SevenNet-l3i5 (machine-learned potential) predicts that Lu3SbO3 (space group C2/m, #12) has a cell volume V of 490.1 Å³ and a number of atoms in the cell of 28.

optB86b-vdW predicts that dicalcium plumbide (Ca2Pb) (space group Fm-3m, #225) has a unit cell volume of 432.5 Å³ and a number of formula units Z of 4.

r2SCAN+rVV10 predicts that RaPdI6 (radium palladium iodide) (space group R-3, #148) has a unit cell volume (hexagonal axes, Z = 3) of 898.8 Å³.

r2SCAN+rVV10 predicts that OsAl31Sb8As24 (space group Cm, #8) has a unit cell volume (Z = 2) of 3098 Å³.